Simulation summary

r²SCAN+rVV10 run on Br3 Ge1 Li1 [R3c] finished: DOS effective mass of electrons m_de = 4.68 m0, lightest principal electron mass = 0.82 m0, electron effective mass in the heaviest direction = 1.08 m0, energy separation to the next conduction band at the CBM = 0.46 eV, hole DOS mass = 0.73 m0, hole effective mass in the lightest direction = 0.74 m0
r²SCAN+rVV10 run on cadmium diarsenide [I4_122] finished: DOS effective mass of electrons m_de = 0.29 m0, lightest principal electron mass = 0.11 m0, electron effective mass in the heaviest direction = 0.47 m0, energy separation to the next conduction band at the CBM = 2.65 eV, hole DOS mass = 0.45 m0, hole effective mass in the lightest direction = 0.27 m0; vs experimental value: electron mass = 0.2 m_e, hole mass = 0.094 m_e (tetragonal, single crystal, longitudinal, cyclotron resonance)
r2SCAN meta-GGA run on Fe1 P1 S1 [P2_1/c] finished: DOS effective mass of electrons m_de = 2.251 m0, lightest principal electron mass = 1.15 m0, electron effective mass in the heaviest direction = 3.71 m0, energy separation to the next conduction band at the CBM = 0.54 eV, hole DOS mass = 4.75 m0, hole effective mass in the lightest direction = 1.219 m0
r2SCAN meta-GGA run on Mg1 O2 Zn1 [Pmc2_1] finished: DOS effective mass of electrons m_de = 0.304 m0, lightest principal electron mass = 0.30 m0, electron effective mass in the heaviest direction = 0.32 m0, energy separation to the next conduction band at the CBM = 4.09 eV, hole DOS mass = 5.935 m0, hole effective mass in the lightest direction = 1.287 m0
r2SCAN meta-GGA run on Ga2 In1 Lu1 O6 [P31m] finished: DOS effective mass of electrons m_de = 0.29 m0, lightest principal electron mass = 0.30 m0, electron effective mass in the heaviest direction = 0.30 m0, energy separation to the next conduction band at the CBM = 1.89 eV, hole DOS mass = 4.48 m0, hole effective mass in the lightest direction = 4.39 m0
r2SCAN meta-GGA run on N2 Se1 Zr2 [P6_3/mmc] finished: DOS effective mass of electrons m_de = 0.72 m0, lightest principal electron mass = 0.35 m0, electron effective mass in the heaviest direction = 0.78 m0, energy separation to the next conduction band at the CBM = 0.74 eV, hole DOS mass = 0.49 m0, hole effective mass in the lightest direction = 0.36 m0
r²SCAN+rVV10 run on Mg1 Sb2 Se4 [Fd-3m] finished: DOS effective mass of electrons m_de = 0.98 m0, lightest principal electron mass = 0.25 m0, electron effective mass in the heaviest direction = 0.25 m0, energy separation to the next conduction band at the CBM = 0.26 eV, hole DOS mass = 2.98 m0, hole effective mass in the lightest direction = 0.65 m0
r²SCAN+rVV10 run on lithium tetrathiophosphate [I-43m] finished: DOS effective mass of electrons m_de = 0.62 m0, lightest principal electron mass = 0.63 m0, electron effective mass in the heaviest direction = 0.63 m0, energy separation to the next conduction band at the CBM = 2.11 eV, hole DOS mass = 2.05 m0, hole effective mass in the lightest direction = 1.06 m0
r2SCAN meta-GGA run on H1 Mg1 P1 [Ama2] finished: DOS effective mass of electrons m_de = 0.58 m0, lightest principal electron mass = 0.36 m0, electron effective mass in the heaviest direction = 0.77 m0, energy separation to the next conduction band at the CBM = 0.07 eV, hole DOS mass = 0.78 m0, hole effective mass in the lightest direction = 0.26 m0
r²SCAN+rVV10 run on Al2 As4 Ca3 [Pnnm] finished: DOS effective mass of electrons m_de = 0.65 m0, lightest principal electron mass = 0.13 m0, electron effective mass in the heaviest direction = 1.68 m0, energy separation to the next conduction band at the CBM = 0.31 eV, hole DOS mass = 0.90 m0, hole effective mass in the lightest direction = 0.34 m0
r2SCAN meta-GGA run on FeRuP8 [C2] finished: DOS effective mass of electrons m_de = 1.788 m0, lightest principal electron mass = 0.25 m0, electron effective mass in the heaviest direction = 2.20 m0, energy separation to the next conduction band at the CBM = 1.00 eV, hole DOS mass = 0.596 m0, hole effective mass in the lightest direction = 0.409 m0
r2SCAN meta-GGA run on PbAl2O4 [Ama2] finished: DOS effective mass of electrons m_de = 2.02 m0, lightest principal electron mass = 0.68 m0, electron effective mass in the heaviest direction = 5.72 m0, energy separation to the next conduction band at the CBM = 1.33 eV, hole DOS mass = 5.74 m0, hole effective mass in the lightest direction = 1.47 m0